DFT results

alpha-zirconium monosilicide by r²SCAN -> ΔE for the lowest-energy site swap of two unlike atoms 5.68 eV